Calculated properties

At the DFT-r2SCAN level, Nb4CrMn2Be6 (R-3m, no. 166) shows a cell volume (hexagonal axes, 39 atoms) of 489.5 Å³ and a volume per atom of 12.55 Å³.